First-principles data

SnSe2S (P21/m)
functional: r²SCAN+rVV10
unit cell volume: 208.2 Å³
number of formula units Z: 2

Cs7Rb2Te10 (P2/m)
functional: r²SCAN+rVV10
unit cell volume: 836.4 Å³
number of formula units Z: 1
volume per atom: 44.02 Å³

CTe2 (Pnma)
functional: PET-OMat-S+D3(BJ) (machine-learned potential)
unit cell volume: 382.2 Å³
number of atoms in the cell: 12

BaP3Pt2 (P21/c)
functional: DFT-r2SCAN
unit cell volume: 543.6 Å³
number of formula units Z: 4

O3Rb2V (Cmcm)
functional: r²SCAN+U
unit cell volume (24 atoms): 408.5 Å³

MnFe2F8 (I-42m)
functional: CHGNet 0.3.0 (machine-learned potential)
remark: not the ground state
unit cell volume: 262.3 Å³
number of formula units Z: 2

NaSrHg2 (Amm2)
functional: DFT-r2SCAN
unit cell volume: 246.6 Å³
number of formula units Z: 2

Ac2O4Tc (I4/mmm)
functional: r²SCAN+rVV10
unit cell volume: 227.8 Å³
number of atoms in the cell: 14

AgBiCu3In (P-6m2)
functional: DFT-PBE
unit cell volume: 112.0 Å³
number of atoms in the cell: 6

O2PbSSn (I4mm)
functional: DFT-PBEsol
unit cell volume: 166.6 Å³
number of formula units Z: 2

Ga2PaRu (Cmcm)
functional: DFT-PBE
unit cell volume (Z = 4): 296.0 Å³

Ti2InN (R3m)
functional: MACE-MPA-0 (machine-learned potential)
unit cell volume (hexagonal axes, Z = 3): 175.5 Å³

InRu4Zr5 (P4/mmm)
functional: DFT-r2SCAN
unit cell volume (Z = 1): 183.0 Å³
volume per atom: 18.30 Å³

HfS3Se7Sn4 (P3m1)
functional: PET-OMat-S+D3(BJ) (machine-learned potential)
unit cell volume: 367.2 Å³
number of atoms in the cell: 15

MoTa2V (P4/mmm)
functional: DFT-r2SCAN
unit cell volume (Z = 1): 64.67 Å³
volume per atom: 16.17 Å³

F6Li2Sn (P-31m)
functional: RPBE
unit cell volume (9 atoms): 110.5 Å³
volume per atom: 12.28 Å³

N2ScY (P4/mmm)
functional: DFT-PBEsol
unit cell volume: 51.38 Å³
number of formula units Z: 1

AlIn3N6Sc2 (C2/m)
functional: DFT (LDA)
unit cell volume (Z = 2): 266.3 Å³

ZnTi2Se4 (Fd-3m)
functional: DFT-r2SCAN
unit cell volume: 1228 Å³
number of atoms in the cell: 56

BiS3Sc (Pnma)
functional: HSE06+D3
unit cell volume: 442.0 Å³
number of formula units Z: 4

Ga9Pd4Sc11 (Cmmm)
functional: DFT-r2SCAN
unit cell volume (48 atoms): 882.7 Å³

GaIn3S3Se3 (R3)
functional: DFT-r2SCAN
unit cell volume (hexagonal axes): 689.0 Å³
number of formula units Z: 3

cubic S2Ti (Fd-3m)
functional: GFN1-xTB (tight binding)
unit cell volume (48 atoms): 901.1 Å³

NaMnCl3 (R-3)
functional: DFT-r2SCAN
unit cell volume (hexagonal axes): 696.1 Å³
number of atoms in the cell: 30